Task: estimate the rev-vdW-DF2 result for an isolated sheet of MnBr₂ (P6₃mc) (3-layer-thick film).
Answer: total magnetic moment per atom 1.67 Bohr magnetons per atom

Task: estimate the rVV10 result for V₂Sn₂S₇Se (P3m1) (fixed Nb₂Sn₂S₇Se cell).
Answer: total magnetic moment per atom 0.17 Bohr magnetons per atom